With r2SCAN+rVV10, we obtain for MAX-phase Ti₂AlN a unit cell volume of 103.8 Å³ and a number of formula units Z of 2.
With rSCAN, we obtain for hexagonal Nb₂CdC in P6₃/mmc a unit cell volume (8 atoms) of 126.0 Å³ and a volume per atom of 15.75 Å³.
Calculations on tetragonal TaW in P4/nmm with r2SCAN yield a unit cell volume of 67.32 Å³ and a number of atoms in the cell of 4.
Calculations on ZrTiTa2V4Ge4 in Pmm2 with r2SCAN yield a unit cell volume of 186.0 Å³ and a number of formula units Z of 1.
Calculations on monoclinic IrP₂ (iridium diphosphide) in P2₁/c with HSE06 yield a unit cell volume of 180.2 Å³ and a number of formula units Z of 4.
Calculations on cubic Ca₃PdN in Pm-3m with r2SCAN yield a unit cell volume (Z = 1) of 108.8 Å³.
Calculations on tetragonal Ca₂NdCd₂ in P4/mbm with r2SCAN yield a unit cell volume of 311.7 Å³ and a number of atoms in the cell of 10.
With vdW-DF-cx, we obtain for hexagonal ordered W₀.₅Mo₀.₅Se₂ in P-6m2 a unit cell volume of 124.2 Å³ and a number of atoms in the cell of 6.